DFT results

Within r²SCAN+U, CeCs2Cl6 (Fm-3m, cubic) is found to have a ρ of 3.35 g/cm^3 and an energy above the convex hull of competing phases of 5 meV per atom. Within r²SCAN+rVV10, InTl2Br3 (Cmcm, orthorhombic) is found to have a ρ of 6.53 g/cm^3, an energy above the convex hull of competing phases of 12 meV per atom and a cohesive energy of 2.84 eV per atom. Within r²SCAN+rVV10, ordered GeTe0.5Se0.5 (P21/m, monoclinic) is found to have a ρ of 5.56 g/cm^3, an energy above the convex hull of competing phases of 13 meV per atom, a cohesive energy of 3.47 eV per atom and an electronic DOS g(EF) of 0.04 per eV per atom. Within DFT (PBE), W2BeB (Amm2) is found to have a ρ of 14.71 g/cm^3, an energy above the convex hull of competing phases of -63 meV per atom, a cohesive energy of 7.06 eV per atom and an electronic DOS g(EF) of 0.41 per eV per atom. Within DFT (PBEsol), AlBa2GeSi2 (P-6m2, hexagonal) is found to have a ρ of 4.59 g/cm^3 and an electronic DOS g(EF) of 0.48 per eV per atom. Within DFT (PBE), AlRhGd (Pnma, orthorhombic) is found to have a ρ of 8.10 g/cm^3, an energy above the convex hull of competing phases of -45 meV per atom, a cohesive energy of 5.16 eV per atom and an electronic DOS g(EF) of 0.68 per eV per atom. MnLiTe2 (P-3m1, trigonal) was studied in DFT (r2SCAN), where its ρ equals 5.48 g/cm^3, its energy above the convex hull of competing phases equals 36 meV per atom, its cohesive energy equals 3.05 eV per atom and its electronic DOS g(EF) equals 0.40 per eV per atom. Pa3Ni2B2N3 (I4/mmm, tetragonal) was studied in DFT (r2SCAN), where its ρ equals 11.73 g/cm^3, its energy above the convex hull of competing phases equals 9 meV per atom, its cohesive energy equals 6.76 eV per atom and its electronic DOS g(EF) equals 0.46 per eV per atom.